First-principles data

monoclinic La5Se6 (C2/m, #12)
functional: r2SCAN+rVV10
interband ε2 (3 eV): 2.0
interband ε2 (5 eV): 6.9